## Ti6Al2C [Fm-3m]
SevenNet-0 (machine-learned potential) results
G_VRH: 24.53 GPa
Hill-averaged Young's modulus: 69.07 GPa
isotropic Poisson ratio (VRH): 0.407
longitudinal sound speed in the polycrystalline material: 6.120 km s⁻¹
transverse elastic wave velocity in the polycrystal: 2.418 km s⁻¹
elastic Debye temperature θ_D: 327.0 K

## TaNbP [Pnma]
r2SCAN meta-GGA results
tantalum 5d occupation number per atom: 4.2
occupied Ta 5d band centre relative to E_F: -3.22 eV
niobium 4d occupation number per atom: 4.4
occupied Nb 4d band centre relative to E_F: -2.96 eV
phosphorus 3p occupation number per atom: 3.5
occupied P 3p band centre relative to E_F: -5.47 eV

## Sr(PF6)F [P-1], holes
r²SCAN + spin-orbit coupling results
peak τ-scaled power factor σS²/τ at room temperature: 11 ×10¹⁰ W/(m K² s)
peak τ-scaled power factor σS²/τ at 600 K: 12 ×10¹⁰ W/(m K² s)
peak τ-scaled power factor σS²/τ at 900 K: 13 ×10¹⁰ W/(m K² s)

## Sc2TiNiIr2Al3 [Amm2]
r2SCAN meta-GGA results
absorption cross section per unit volume of a small sphere in water from 400 to 700 nm: 14 μm²/μm³
absorption cross section per unit volume of a small sphere in water from 700 to 1350 nm: 4.5 μm²/μm³